Simulation summary

## tetragonal RhCo₂Sn in No. 123
PBEsol results
lowest optical phonon frequency at Γ (imaginary shown as negative): 99.41 cm⁻¹

## zinc-blende SiGe in No. 216, V_Ge, ordered mixed crystal
HSE06 results
remark: v_Ge(0) can rearrange into a lower defect; shallow levels aren't counted
highest charge state in which the defect is stable: 0 e

## monoclinic KSb₅S₈ in No. 7
vdW-DF3-opt2 results
ΔEf: -0.45 eV atom⁻¹

## orthorhombic CsAu₂F₃ in No. 71
PET-MAD-S 1.6 (machine-learned potential) results
mean atomic volume: 20.4 A^3/atom

## rhombohedral Ba₂AuO₂Br in No. 166
r2SCAN results
remark: doubtful
directionally averaged hole effective mass (harmonic mean): 4.527 m_e

## tetragonal FeIn₂O₄ in No. 141
r2SCAN+U results
Weiss temperature: -34 K

## orthorhombic C₁₂H₁₂ErNaO₁₂ in No. 20
r2SCAN+rVV10 results
electron effective mass parallel to the layers: 2.4 m_e
n-type DOS effective mass: 3.1 m_e
CB effective density of states at 300 K: 1.4e+20 cm^-3
energy separation to the next conduction band: 0.51 eV
effective mass of holes: 3.0 m_e
hole effective mass parallel to the layers: 2.0 m_e

## tetragonal Cu₁₅AuZn₄ in No. 123
r2SCAN results
ΔEf: -0.07 eV atom⁻¹